DFT results

DFT (r2SCAN) predicts that Sc2MnSi (space group Amm2) has an atomic volume of 18.8 Å3/atom.